bixbyite Y2O3, Ca on the Y site adjacent to N on the O site by DFT-r2SCAN → (3+/2+) charge transition level above the VBM 0.49 eV, (2+/+) charge transition level above the VBM 1.28 eV, (+/−) charge transition level above the VBM 1.31 eV, (−/2−) charge transition level above the VBM 2.30 eV
SnCdZn6Se8 (space group P-42m) by PET-OMat-S (machine-learned potential) → wavenumber of the lowest-lying optical phonon at the Brillouin zone centre (negative if imaginary) -29.50 cm⁻¹
CsVP2S7 (space group C2) by r2SCAN and HSE06 → ε_inf 4.47, lattice contribution to the permittivity ε_latt 5.06, refractive index (RI) 2.11, double refraction 0.480, reflectance in the transparent region below the gap 0.128, electronic polarizability volume 36.8 Å³ per formula unit
B2 ScPt (space group Pm-3m) by DFT-r2SCAN → bulk elastic modulus 151 GPa
MnCrVS4 (space group Cm), calculated at 300 K by DFT-r2SCAN → median free path of the heat carriers 23 nm, median phonon group velocity (heat-carrying modes) 3.2 km/s, median lifetime of heat-carrying phonons 6.3 ps
Pm-3m FeNi3(100) on Pnma Sr3GeO(010) by r2SCAN+rVV10 with HSE06 band edges (remark: this method failed a lab check: a barrier's change between two metals on one substrate) → Schottky barrier to the conduction band 1.02 eV, Schottky barrier to the valence band -0.36 eV
amorphous tin aluminum zinc oxide (Sn0.68Al0.23Zn0.09O1.795) by r2SCAN+rVV10 (remark: a learned potential made the glass) → gravimetric density 5.997 g/cc, Young's modulus of elasticity 137 GPa, avg. CN of cations 5.60, avg. bond length 2.017 Å, per-atom formation energy -2.03 eV per atom
ordered BaZn2Ga0.5Al1.5 (space group P-4m2) by DFT-r2SCAN → principal component of the electric field gradient at the barium site 3.22 ×10²¹ V/m², Ba quadrupolar asymmetry parameter η_Q 0.32, unsigned quadrupole coupling constant (QCC) of Ba 18.4 MHz, Ba NQR frequency ν_NQR (highest line) 9.34 MHz, principal component of the electric field gradient at the gallium site -4.41 ×10²¹ V/m², Ga quadrupolar asymmetry parameter η_Q 0.00
ordered AlP0.5Sb0.5 (space group P3m1), uniaxial strain ∥ [11-20]: -1.5% by DFT-r2SCAN → theoretical energy band gap 0.64 eV
HoWB4 (space group Pbam) by DFT-HSE06 (remark: 4f levels left out) → theoretical lowest direct bandgap 0.55 eV
KCuO2 (space group Cmcm), electron transport by r2SCAN + spin-orbit coupling (remark: The undoped crystal's own electrons and holes change the coefficient by 10 μV/K or more up to 10¹⁸ per cm³ at 900 K, and the second set's often at heavier doping and lower temperature too. Those values hang on the gap, and on giving electrons and holes the same relaxation time. r2SCAN usually makes a gap too narrow. HSE06 gives these bands a gap of 2.97 eV) → absolute Seebeck coefficient S(T = 300 K) at doping level N = 1e+18 cm⁻³ -665 μV K⁻¹, absolute Seebeck coefficient S(T = 300 K) at doping level N = 1e+19 cm⁻³ -467 μV K⁻¹, absolute Seebeck coefficient S(T = 300 K) at doping level N = 1e+20 cm⁻³ -274 μV K⁻¹, absolute Seebeck coefficient S(T = 300 K) at doping level N = 1e+21 cm⁻³ -121 μV K⁻¹
CoPt2 (space group Immm), ↑↑↓↓ by PBEsol+SOC → net magnetic moment μ 0.00 μ_B/atom
AgBi2CuSe4 (space group Pmn21) by r2SCAN+rVV10 → volume 28.6 Å³ per atom
Ti2PtAu (space group P4/mmm) by DFT-r2SCAN → paramagnetic Curie–Weiss temperature 317 K
Ca2PtGa10 (space group I4/mmm) by DFT-r2SCAN → ε_2 at 3 eV excluding the intraband (Drude) term 19, ε_2 at 5 eV excluding the intraband (Drude) term 6.2
ordered Sn0.125Si0.875C (space group P-4m2) by PET-OMAD-S+D3(BJ) (machine-learned potential) → wavenumber of the lowest-lying optical phonon at the Brillouin zone centre (negative if imaginary) 105.6 cm⁻¹, mean phonon thermal conductivity κ_ph at a temperature of 300 K 170.1 W/(m·K), phonon thermal conductivity perpendicular to the c-axis at 300 K 220.0 W/(m·K), c-axis component of the lattice thermal conductivity tensor at 300 K 70.23 W/(m·K), mean κ_lat of the monoisotopic crystal at T = 300 K 212.2 W/(m·K)
Ni12Sn3Bi (space group P4/mmm) by DFT-r2SCAN → ⟨q_Bader⟩(Ni) -0.17 e, ⟨q_Bader⟩(Sn) 0.57 e, ⟨q_Bader⟩(Bi) 0.32 e
Ca2Ge (space group Fm-3m), As on Ge's site, in the growth that favours it most by r2SCAN with HSE06 band edges → formation energy for E_F in the middle of the band gap -0.51 eV
NH4SnBr3 (space group R3) by r2SCAN+rVV10 shifted to the HSE06 gap → theoretical offset of the absorption onset above the band gap 0.23 eV, direct absorption edge (α = 10 μm⁻¹) 2.79 eV, 589 nm absorption coefficient due to k-conserving transitions 0.00 per μm, theoretical maximum power conversion efficiency of a 0.5 μm thick solar cell from direct absorption 13.9 %
Gd5Lu3O12 (space group I212121), neutral Lu vacancy defect, Wyckoff position 4a at (0.53, 0, 0.25), Lu-rich limit by DFT-r2SCAN → defect formation energy (no ionic relaxation) 15.44 eV, total moment difference (final − initial) -1 Bohr magnetons
InTe (space group R-3m), sheet, 3 layers by r2SCAN+D3(BJ) → cleaving energy 0.25 J m-2
CoPdNi2 (space group P-6m2) by DFT-PBEsol → formation energy from the elements 0.07 eV per atom
Pd9InGa2 (space group P4/mmm) by DFT-r2SCAN → ε_2 at 0.5 eV excluding the intraband (Drude) term 41, ε_2 at 0.75 eV excluding the intraband (Drude) term 27, ε_2 at 1 eV excluding the intraband (Drude) term 24, ε_2 at 1.25 eV excluding the intraband (Drude) term 25, ε_2 at 1.5 eV excluding the intraband (Drude) term 27, ε_2 at 2 eV excluding the intraband (Drude) term 34
LaYNi2Al4 (space group Amm2) by DFT-r2SCAN → principal component of the electric field gradient at the lanthanum site -12.9 ×10²¹ V/m², La quadrupolar asymmetry parameter η_Q 0.97, unsigned quadrupole coupling constant (QCC) of La 64.2 MHz, La NQR frequency ν_NQR (highest line) 12.4 MHz, principal component of the electric field gradient at the yttrium site -8.75 ×10²¹ V/m², Y quadrupolar asymmetry parameter η_Q 0.81